{"formula": "MoRh5Ga4", "sg": "P4/mmm", "xc": "r2SCAN meta-GGA", "volume [Å³/atom]": 13.7}
{"formula": "CaAg2GeS4", "sg": "I222", "case": "+1.5% uniaxial strain along [100], other dimensions held", "xc": "evGW0@r2SCAN", "computed smallest direct gap [eV]": 2.284}
{"formula": "NiRh3B2", "sg": "Ibam", "xc": "r2SCAN meta-GGA", "net magnetic moment [μB/atom]": 0.00}
{"formula": "Ti2CuZn", "sg": "Fm-3m", "xc": "r2SCAN meta-GGA", "absorption of a small sphere in water (400 to 700 nm) [μm²/μm³]": 17, "absorption of a small sphere in water (700 to 1350 nm) [μm²/μm³]": 6.6}
{"formula": "amorphous 55.6ZrO2·33.3TiO2·11.1Bi2O3", "xc": "r2SCAN+rVV10", "remark": "a learned potential made the glass", "harmonic heat capacity (100 K) [J/(g K)]": 0.171, "harmonic heat capacity (150 K) [J/(g K)]": 0.261, "harmonic heat capacity (200 K) [J/(g K)]": 0.332, "harmonic heat capacity (250 K) [J/(g K)]": 0.383, "harmonic heat capacity (300 K) [J/(g K)]": 0.420, "harmonic heat capacity (400 K) [J/(g K)]": 0.467}
{"formula": "ZnCoF5", "sg": "C2/c", "xc": "r2SCAN+U and HSE06", "static dielectric constant": 11.9}
{"formula": "LaAg4Al8", "sg": "I4/mmm", "xc": "r2SCAN meta-GGA", "permittivity at 633 nm (ε1)": -8.5, "permittivity at 633 nm (ε2)": 32}
{"formula": "SrScIn", "sg": "P4/nmm", "xc": "r2SCAN meta-GGA", "bulk modulus [GPa]": 36}